Computed values

| crystal | symmetry | functional | result |
|---|---|---|---|
| Ga3SeS3 | I-43m | DFT (r2SCAN) | volume of the unit cell (56 atoms) 1065 Å³; volume per atom 19.01 Å³ |
| niobium sulfide NbS2 | R-3m | r2SCAN+D3(BJ) | unit-cell volume (hexagonal axes) 178.0 Å³; number of formula units Z 3 |
| barium bismuth arsenide Ba3BiAs | R3c | DFT (r2SCAN) | unit cell volume (hexagonal axes) 1430 Å³; number of formula units Z 6 |
| ordered Mg0.25Cd0.25Zn0.5Se0.5S0.5 | Cm | DFT (LDA) | unit-cell volume 361.2 Å³; number of atoms in the cell 16 |
| double perovskite Ca2ScOsO6 | - | DFT (r2SCAN) | volume of the conventional unit cell 238.4 Å³; number of formula units Z 2 |
| intermetallic BaAuZn2Al | I4mm | DFT (r2SCAN) | unit-cell volume (Z = 2) 225.8 Å³ |
| intermetallic Cs2HgSn | Cmcm | r2SCAN+rVV10 | unit cell volume 713.8 Å³; number of atoms in the cell 16; volume per atom 44.61 Å³ |
| NaAlSnPbO6 | R3 | MACE-MPA-0 (machine-learned potential) | unit cell volume (hexagonal axes) 368.3 Å³; number of formula units Z 3 |
| LaAl2P | P6222 | PET-OMat-S (machine-learned potential) | unit cell volume 261.8 Å³; number of formula units Z 3 |
| intermetallic LiIr | P-6m2 | DFT (PBEsol) | unit cell volume (Z = 1) 26.26 Å³ |
| ordered Sc0.25Ga0.25Al0.5N | P-42m | SevenNet-l3i5 (machine-learned potential) | volume of the unit cell 95.12 Å³; number of atoms in the cell 8 |
| potassium sodium tantalum oxide K2NaTaO8 | I-42m | optB88-vdW+U | unit cell volume 335.3 Å³; number of formula units Z 2 |